First-principles data

crystal, space group, system, functional, remark, result
alpha-Al2O3, "R-3c, No. 167", Y–vacancy defect pair (Y_Al–V_Al), HSE06 hybrid DFT, Y_Al–v_Al can rearrange into a lower defect; v_Al can rearrange into a lower defect, "binding energy of the complex for EF = Ev + Eg/2 (positive = bound) 0.70 eV; binding energy of the complex for n-type limit, EF = Ec (positive = bound) 0.70 eV; binding energy of the complex for neutral defects (positive = bound) 0.94 eV"
Hf3O2S4, Pnnm, -, r2SCAN+rVV10, -, density 7.24 g/cc; energy above the convex hull of competing phases 91 meV atom⁻¹; cohesive energy per atom 6.64 eV atom⁻¹
BaLaAgS3, Cmcm, -, r2SCAN+rVV10, -, B/G 2.32; P-wave velocity VP 3.97 km/s; shear wave velocity 2.08 km/s; Debye sound velocity vD 2.33 km/s; Debye temp. 234 K; κ_min 0.52 W/(m K)
Na2BiAsSe4, "P2/m, No. 10", -, r2SCAN+rVV10, -, calculated minimum direct energy gap 1.37 eV; calculated energy gap including spin-orbit interaction 0.81 eV
PdAl3, "Pnma, No. 62", "Sn substituting for Al (9-fold site), substituted fraction x = 1/24", WC, -, mean density of states in a window of roughly ±0.4 eV centred on EF 0.263 states/eV per atom
La5Sn3I, "P6_3/mcm, No. 193", -, r2SCAN meta-GGA, -, Sn-site Vzz 8.22 ×10²¹ V/m²; EFG asymmetry (Sn) 0.11; I-site Vzz -6.63 ×10²¹ V/m²; EFG asymmetry (I) 0.00; abs(CQ) for I 110 MHz; highest NQR transition frequency for I 33.1 MHz
CoMo2Sb2O10, "C2/c, No. 15", -, r2SCAN+U, -, formation energy per atom -1.72 eV atom⁻¹
Mg2Co3CuO6, "Pm, No. 6", -, r2SCAN meta-GGA, not the ground state, average distance between Cu and its 4 nearest neighbours 2.042 Å; average distance between Co and its 4 nearest neighbours 2.087 Å
MgCl2·H2O, "Pnma, No. 62", "(102) facet, half a plane of Cl termination above Cl", r2SCAN+rVV10, -, occupied surface-state energy relative to the VBM 1.18 eV; energy separation of unfilled surface states below the conduction-band bottom 0.31 eV; scalar surface stress ½ Tr f (positive if tensile) 0.2 N/m
LaOs2Ga2C, "P4/mmm, No. 123", -, RPA@r2SCAN, -, formation energy per atom -0.27 eV atom⁻¹
Ca6Si5N2, "Pmmn, No. 59", -, r2SCAN meta-GGA, -, mean net atomic charge of Ca from Bader analysis 1.39 e; mean net atomic charge of Si from Bader analysis -0.78 e; mean net atomic charge of N from Bader analysis -2.21 e
BaAuGa2Si, "Imm2, No. 44", -, r2SCAN meta-GGA, -, average interband contribution to Im(ε) in the 800–2500 nm range 28
Rb2ZnSnSe4, I-42m, -, r2SCAN+rVV10 shifted to the HSE06 gap, -, refractive index perpendicular to the c axis at 589 nm 2.38; nc(589 nm) 2.67
GeAs4Se8, "F-43m, No. 216", -, HSE06 hybrid DFT, -, calculated bandgap energy 0.89 eV
BaSr2SnSe4, "Imma, No. 74", -, r2SCAN+rVV10 shifted to the HSE06 gap, -, long-wavelength index of refraction 2.55; high-frequency dielectric constant 6.48; refractive index at a wavelength of 589 nm 2.80; optical anisotropy Δn in the long-wavelength limit 0.022; birefringence at 589 nm 0.048; threshold energy for direct absorption of 1 per micrometer 2.53 eV
Gd2O3, Ia-3, -, r2SCAN meta-GGA, -, magnetization M 0.00 Bohr magnetons per atom